Computed values

compound, space group, system, method, remark, surface energy [J/m2]
Tl5Ir3O14 (thallium iridium oxide), No. 166, (21-31) facet, r²SCAN, -, 1.15
ZnSb2 (zinc antimonide), No. 61, (310) facet, r²SCAN, -, 0.39
MnFeB2 (manganese iron boride), No. 26, (112) facet, r²SCAN, -, 2.41
Rb2LiTbCl6 (rubidium lithium terbium chloride), No. 225, (111) facet, r²SCAN, may be polar, 0.46
NdGaTe2 (neodymium gallium telluride), No. 63, (131) facet, r²SCAN+rVV10, -, 0.67
Sm2Rh3Zn intermetallic, No. 166, (11-26) facet, r²SCAN, -, 1.60
TlCu16B15Se32, I-4, (110) surface, r²SCAN, -, 0.25
rhombohedral lanthanum aluminate(10-14) surface, -, "outermost layer O, subsurface LaAlO", r²SCAN, -, 1.59
ArHgXe34, P-6m2, (30-32) surface, r²SCAN+rVV10, -, 0.08
Ga3Al2PAs4, Cm, "(010) surface, 4.0 Å film", LDA, doubtful: it includes the strain energy of another functional's geometry, 0.72
SrPd2ZnAl intermetallic, No. 119, "(100) facet, film 6.3 angstroms in thickness", PET-OMat-S (machine-learned potential), -, 0.84
Cu2ZnSiTe2Se2(100) surface, No. 42, "outermost layer half a layer of Cu, subsurface Se", r²SCAN, -, 0.48